First-principles data

Fe2Rh3Pt2Ni (Pmm2, no. 25), lattice fixed to that of Fe2Co3Pt2Ni
functional: PBEsol
remark: doubtful
density of electronic states g(E) within roughly 0.2 eV on either side of the Fermi level: 1.366 states/eV per atom

Li2BaMg(PO4)2 (P-3)
functional: r2SCAN
Li RMS displacement per axis at 298 K: 0.119 Å
Ba RMS displacement per axis at 298 K: 0.077 Å
Mg RMS displacement per axis at 298 K: 0.076 Å
P RMS displacement per axis at 298 K: 0.063 Å
O RMS displacement per axis at 298 K: 0.083 Å

germanium (Ge), In diffusing interstitially, q=+1
functional: HSE06
migration energy Em for 3D transport: 1.35 eV

K2MgPuCl6 (P21/c, no. 14)
functional: r2SCAN+U
magnetic moment at the Pu site: 5.50 Bohr magnetons

Ti3Pt4Bi2Sb2 (I-42m, no. 121)
functional: r2SCAN
number of 6p electrons per bismuth atom in filled states: 3.6
DOS-weighted average of E − E_VBM over occupied Bi 6p states: -3.04 eV
number of 5s electrons per antimony atom in filled states: 1.6
DOS-weighted average of E − E_VBM over occupied Sb 5s states: -10.02 eV
number of 5p electrons per antimony atom in filled states: 3.6
DOS-weighted average of E − E_VBM over occupied Sb 5p states: -3.70 eV

ThRuAsN (P4/nmm, no. 129)
functional: r2SCAN
Vzz at the Th nucleus: 16.5 ×10²¹ V/m²
asymmetry parameter η of the Th EFG tensor: 0.00
unsigned quadrupole coupling constant (QCC) of Th: 1237 MHz
frequency of the uppermost Th NQR line: 371 MHz
Vzz at the Ru nucleus: 4.38 ×10²¹ V/m²
asymmetry parameter η of the Ru EFG tensor: 0.00

KPrS2 (R-3m)
functional: r2SCAN and r2SCAN+rVV10
max. polar LO freq.: 295 1/cm

Li2BiIrO6 (R3, no. 146)
functional: r2SCAN
Curie temperature: 279 K
TMF: 349 K
Curie–Weiss θ: 349 K
magnon bandwidth W: 117 meV
spin-wave stiffness coefficient: 431 meV Å²
micromagnetic exchange stiffness: 3.2 pJ/m

glassy O62.5Al25Hf12.5, In dopant on a Hf site (In_Hf), average over sites
functional: HSE06
remark: this method failed its lab check; a learned potential made the glass
transition level ε(3-/-) measured from the VBM: 4.74 eV
transition level ε(3-/-) measured down from the CBM: 0.99 eV

MgCd2Sn2O5 (Cm)
functional: PBEsol
volumetric mass density: 6.084 g/cm³
mean nearest-neighbour (NN) spacing: 2.058 Å
unit-cell edge length b: 3.411 Å
lattice parameter c: 9.165 Å
interaxial angle β in the conventional cell: 126.5 deg
avg. NN distance at the Sn site (4 neighbors): 2.322 Å

Pt3Pd4 (R3), on the lattice of Pt3Ni4
functional: AM05
density of electronic states g(E) within roughly 0.2 eV on either side of the Fermi level: 1.567 states/eV per atom

HgVF6 (R-3, no. 148)
functional: r2SCAN
electron band mass: 4.90 m_0